{"compound": "FeIr2Cu", "space_group": "R-3m, No. 166", "method": "r²SCAN", "elastic constant (C11) [GPa]": 451, "elastic constant (C12) [GPa]": 151, "elastic constant (C13) [GPa]": 151, "elastic constant (C33) [GPa]": 431, "elastic constant (C44) [GPa]": 87.1, "elastic constant (C14) [GPa]": 28.8}
{"compound": "Y2Co3NiGe4", "space_group": "P-4m2, No. 115", "method": "r²SCAN", "volume [Å³/atom]": 15.7}
{"compound": "LuCmV2O8", "space_group": "I-4m2, No. 119", "method": "r²SCAN", "energy above hull [meV/atom]": 12, "cohesive energy [eV/atom]": 6.55, "density [g/cm³]": 6.69, "net moment [μB per formula unit]": 7, "formation energy with spin-orbit coupling [eV/atom]": -3.190}
{"compound": "(10-10) ErPdSn surface", "space_group": "P-62m, No. 189", "system": "outermost layer Sn, subsurface Pd", "method": "r²SCAN", "work function [eV]": 4.67}